According to hybrid DFT (HSE06), Mg₃AsP in R3̄, #148 has a calculated band gap of 1.69 eV.
At the DFT (r2SCAN) level, the (0001) face of Cu₃Lu₂CaSi₃ in P6̄m2, #187 shows a surface energy σ of 1.18 J/m^2.